Calculated properties

When Mg2CuGa3 (Pmm2) is calculated with r2SCAN, the Cu 3d partial density of states at the Fermi level per eV per Cu atom is 0.086, the Ga 4s partial density of states at the Fermi level per eV per Ga atom is 0.079 and the Ga 4p partial density of states at the Fermi level per eV per Ga atom is 0.35.